Calculated properties

Crystal	Symmetry	System	Functional	Remark	Result
Ba2InGaO5	Imma	In-site Mg, in the growth regime where the defect forms most readily	r²SCAN with HSE06 band edges	further charges may be stable	E_form at the VBM (q = +1) 1.51 eV; E_form at the VBM (q = -1) 1.61 eV
spinel Y2ZnSe4	-	Se vacancy, in the growth regime where the defect forms most readily	r²SCAN+rVV10 with HSE06 band edges	further charges may be stable	E_form at the VBM (q = +2) -0.46 eV; E_form at the VBM (q = +1) 0.54 eV; E_form at the VBM (q = 0) 1.59 eV
Ca4SiN4	P21/c	interstitial Ca, in the growth regime where the defect forms most readily	r²SCAN with HSE06 band edges	further charges may be stable	E_form at the VBM (q = +1) 2.02 eV; E_form at the VBM (q = 0) 4.45 eV
SrMgGe	Pnma	H interstitial defect, in the growth regime where the defect forms most readily	r²SCAN with HSE06 band edges	-	E_form at the VBM (q = +1) 1.02 eV; E_form at the VBM (q = 0) 0.84 eV; E_form at the VBM (q = -1) 0.85 eV
zinc-blende GeSi	F-43m	interstitial Zn, in the growth that favours it most	r²SCAN with HSE06 band edges	further charges may be stable	E_form at the VBM (q = 0) 2.54 eV
sellaite (magnesium fluoride)	-	Mg-site Ho, in the growth regime where the defect forms most readily	r²SCAN with HSE06 band edges	further charges may be stable	E_form at the VBM (q = +1) -5.78 eV
ordered In1.5Ga0.5O3	Ia-3	Ga-site Mg, in the growth regime where the defect forms most readily	r²SCAN with HSE06 band edges	further charges may be stable	E_form at the VBM (q = +1) 1.98 eV; E_form at the VBM (q = 0) 1.88 eV; E_form at the VBM (q = -1) 2.68 eV
Ti2FePtSb2	I-42d	Sb-site Te, in the growth regime where the defect forms most readily	r²SCAN with HSE06 band edges	further charges may be stable	E_form at the VBM (q = +1) -0.13 eV; E_form at the VBM (q = 0) 1.46 eV
trirutile zinc tantalate	-	interstitial O, in the growth regime where the defect forms most readily	r²SCAN with HSE06 band edges	-	E_form at the VBM (q = 0) 2.88 eV; E_form at the VBM (q = -1) 5.43 eV; E_form at the VBM (q = -2) 7.81 eV
C11H16Cl3N5Pd	P-1	O on Cl's site, site 2i at 0.05 0.89 0.79, in equilibrium with the phases into which the crystal would decompose	r²SCAN+rVV10 with HSE06 band edges	-	E_form at the VBM (q = -1) 2.44 eV
Cu3PSe2S2	Pmn21	Cu-site Er, Wyckoff 2a (0, 0.17, 0), at the chemical potential limit that most favors the defect	r²SCAN with HSE06 band edges	further charges may be stable	E_form at the VBM (q = +2) 1.45 eV; E_form at the VBM (q = +1) 2.09 eV; E_form at the VBM (q = 0) 2.87 eV
ordered Bi2Se1.5S1.5	Pmc21	S-site F, 2b site (0.5, 0.45, 0.27), under growth conditions most favorable to the defect	r²SCAN+rVV10 with HSE06 band edges	-	E_form at the VBM (q = +1) -0.72 eV; E_form at the VBM (q = -1) 2.35 eV